{"compound": "LiRu6P4", "space_group": "P-6m2", "system": "(20-21) surface", "method": "DFT (r2SCAN)", "surface energy [J/m²]": 1.84}
{"compound": "L10 PtCo (100) surface", "system": "outermost layer a half layer of Co, subsurface Pt", "method": "DFT (r2SCAN)", "surface energy [J/m²]": 2.20}
{"compound": "intermetallic La4YCu5 (110) surface", "space_group": "P4/mmm", "system": "film thickness 7.5 Å", "method": "r²SCAN+SOC", "remark": "doubtful: it includes the strain energy of another functional's geometry", "surface energy [J/m²]": 0.92}
{"compound": "titanium tin oxide (Ti3SnO8)", "space_group": "P2", "system": "(010)-oriented surface", "method": "DFT (r2SCAN)", "surface energy [J/m²]": 1.33}